DFT results

Q: What does r²SCAN+rVV10 give for AsCs3O3S in P2_1/m, monoclinic?
A: The K0 is 27 GPa.